Simulation summary

According to r2SCAN, BRh4Y2Zn2 in I4/mmm, No. 139 has a formation enthalpy of -0.71 eV per atom.